[r2SCAN+rVV10] NaH2PO2 (C2/m): energy above hull = 79 meV/atom, cohesive energy = 3.91 eV/atom, density = 1.73 g/cm³